compound; symmetry; functional; remark; total spin moment [μB per formula unit]
chalcopyrite CdSiAs2; I-42d; r2SCANh; -; 0.00
MnFe2Ge; P4/mmm; TM; -; 6.09
Sr2Ca9O11; C2/m; r²SCAN; -; 0.00
LiMnSb2; P4/nmm; AM05; -; 0.00
MnPtZnGa; I-4m2; r²SCAN; -; 0.00
Hf₃Ti₂Ir₃Cu; P6₃/mcm; r²SCAN; -; 0.00
Ti3N2Cl2; R-3m; r²SCAN; -; 0.00
β-B2O3; Cmc21; r²SCAN; -; 0.00
NiO (nickel monoxide); P3m1; BEEF-vdW; another spin order may be lower; 1.99
SrBe₂N₂; I4/mcm; r2SCAN+rVV10; -; 0.00
Ba₂YMnTe₅; Cmc2₁; r2SCAN+rVV10; -; 4.00
SrAuAl₄; Cmcm; r²SCAN; -; 0.00
PbNb₂CCl₂; P3̄m1; GGA-PBEsol; -; 0.00
Cs₂PdPb₅; Cmcm; r2SCAN+rVV10; -; 0.00
tetragonal CsPb2Br5; I4/mcm; r2SCAN+rVV10; -; 0.00
ZnAlON; Pmc2₁; HSE; -; 0.00
Co₃Pd₃In₂Sb₂; Pmm2; r²SCAN; another spin order may be lower; 3.21
MnCo2Ge; Fm-3m; PBEsol+SOC; -; 5.00
CrFe₄Pd; F4̄3m; r2SCAN+SOC; -; 15.34
Y₂CrO₆; C2/c; r²SCAN; -; 0.00
B₃Se₂S; C2/m; HSE; -; 0.00
OsOBr₂; Immm; optB86b-vdW; the magnetic order is undecided; 0.00
ZrVS₃Se; P3m1; PBE+D3(BJ); another spin order may be lower; 1.00
FeGa₂; P4₂/mmc; r²SCAN; -; 0.10